Computed values

Crystal; Space group; System; Method; Sommerfeld coefficient γ [mJ/(mol K²)]
Ir5Ti; F-43m; -; PBEsol+DMFT; 21.072
Co2LaZr; P4/mmm; -; PBEsol+DMFT; 16.196
MoSe3TeZr; P3m1; -; PBEsol+DMFT; 5.100
MgYLuNi9; R3m; -; PBEsol+DMFT; 69.59
Co4Ir2MoW; Amm2; -0.5% (001) biaxial strain; PBEsol+DMFT; 26.200
(10-11) Pd2SnTi2 surface; R-3m; film 3.7 angstroms in thickness; PBEsol+DMFT; 23.880
Sc2NbPt6Ni3; C2/m; -; PBEsol+DMFT; 15.67
(100) CoMn surface; Pmma; film 9.7 angstroms in thickness; PBEsol+DMFT; 14.010
FeIr2Rh; I-4m2; -; PBEsol+DMFT; 31.096
Al2C2Hf3Ti; P3m1; -; PBEsol+DMFT; 5.832
MoSb4V; Cm; -; PBEsol+DMFT; 11.796
RhPtCuAl; Pmmm; -; PBEsol+DMFT; 4.004
(100) Rh2ScSi surface; I4/mmm; film 8.2 angstroms in thickness; PBEsol+DMFT; 3.524
AlCo3CuTa; R3m; -; PBEsol+DMFT; 27.126
Co3Ga6Ni2Rh; I4/mmm; ε_biax = +3% in the (110) plane, all other strains zero; PBEsol+DMFT; 35.06
CoNiPt4; P4/mmm; -; PBEsol+DMFT; 76.26
Al2HfTiZn4; P-6m2; -; PBEsol+DMFT; 18.064
HfO10VW2; Cm; -; PBEsol+DMFT; 55.80
CrFe2Co; I-4m2; -; PBEsol+DMFT; 22.740
(110) Cr4VW3 surface; P4/mmm; film 4.2 angstroms in thickness; PBEsol+DMFT; 30.936
CoPd2Zn; P4mm; -; PBEsol+DMFT; 71.28
Ni8Zn; I4/mmm; +1% uniaxial strain along [110]; PBEsol+DMFT; 110.79
CoGeZr; P4/nmm; -; PBEsol+DMFT; 8.658
Mo2PtTe8V; P2/m; -; PBEsol+DMFT; 54.11